| formula | symmetry | theory | reflectivity at 450 nm [%] | reflectivity at 550 nm [%] | reflectivity at 633 nm [%] | reflectivity at 650 nm [%] |
|---|---|---|---|---|---|---|
| RbCd2F6 | P-31m | r2SCAN meta-GGA | 0.0 | 45 | 40 | 41 |
| monoclinic Y₆AsTe₃Se₂ | C2/m | r2SCAN+rVV10 | 19 | 25 | 43 | 47 |
| Sr2CaSnO | P4/mmm | r2SCAN+rVV10 | 35 | 34 | 34 | 34 |
| ScNi4Cu8 | I4/mmm | r2SCAN meta-GGA | 59 | 61 | 60 | 60 |
| Pd2SnBi | Pbcm | r2SCAN meta-GGA | 59 | 68 | 76 | 76 |
| monoclinic Al₅Zn₆Ag | C2/m | r2SCAN meta-GGA | 80 | 78 | 81 | 83 |
| rhombohedral Zn₂Cu₁₅Ba₂ | R3̄m | r2SCAN meta-GGA | 57 | 62 | 73 | 75 |
| Sc4CoPt3 | I4/mmm | r2SCAN meta-GGA | 34 | 48 | 59 | 59 |
| tetragonal La₄Ca₂As₃N₂ | I4/mmm | r2SCAN+rVV10 | 34 | 30 | 31 | 31 |
| tetragonal Al₃Ru₂Co | P4/mmm | r2SCAN meta-GGA | 37 | 43 | 47 | 48 |
| orthorhombic Al₄PdIrY₂ | Amm2 | r2SCAN meta-GGA | 46 | 53 | 57 | 58 |
| cubic IrRuMnTi | F4̄3m | r2SCAN meta-GGA | 58 | 59 | 55 | 55 |
| hexagonal Sn₃Pd₃Mg₂ | P6₃/mcm | r2SCAN meta-GGA | 63 | 66 | 65 | 65 |
| rhombohedral InZn₁₇Mg | R3m | r2SCAN meta-GGA | 84 | 83 | 82 | 82 |
| tetragonal Au₄Pt₂Ca | I4/mmm | r2SCAN meta-GGA | 47 | 51 | 60 | 61 |
| CoNiZnSn | F-43m | r2SCAN meta-GGA | 47 | 48 | 43 | 44 |
| tetragonal GaPdSb | P4₂/mmc | r2SCAN meta-GGA | 64 | 59 | 66 | 67 |
| tetragonal In₅MgSc₄ | P4/mmm | r2SCAN meta-GGA | 57 | 55 | 52 | 52 |
| tetragonal Pt₂MoTa | P4/mmm | r2SCAN meta-GGA | 62 | 60 | 59 | 59 |
| orthorhombic Ga₃AuLa₂ | Fmmm | r2SCAN meta-GGA | 44 | 45 | 44 | 45 |
| rhombohedral Ni₂BiTe₂ | R3̄m | r2SCAN+rVV10 | 61 | 58 | 57 | 58 |
| orthorhombic RhHoSi | Pnma | r2SCAN meta-GGA | 44 | 47 | 42 | 42 |
| LaIrC | P42/mmc | r2SCAN meta-GGA | 38 | 47 | 54 | 53 |
| orthorhombic AuSr₄N₂ | Cmcm | r2SCAN+rVV10 | 33 | 32 | 36 | 35 |
| Ba2Mg3AlSn4 | P-4m2 | r2SCAN meta-GGA | 57 | 53 | 47 | 47 |
| orthorhombic FeMn | Pmmn | r2SCAN meta-GGA | 55 | 55 | 59 | 60 |
| monoclinic Al₃Sc₂Si₂ | C2/m | r2SCAN meta-GGA | 57 | 55 | 57 | 57 |
| orthorhombic Au₅AgMg₂ | Pbam | r2SCAN meta-GGA | 57 | 67 | 78 | 80 |
| rhombohedral Ga₄Ir₃ | R3̄m | r2SCAN meta-GGA | 49 | 51 | 46 | 45 |
| cubic NiLaSi | P2₁3 | r2SCAN meta-GGA | 43 | 56 | 60 | 60 |
| tetragonal CuAg₂SbSe₄ | I4̄2m | r2SCAN+rVV10 | 33 | 25 | 23 | 23 |
| Y2Zn16Al | R3m | r2SCAN meta-GGA | 68 | 62 | 61 | 61 |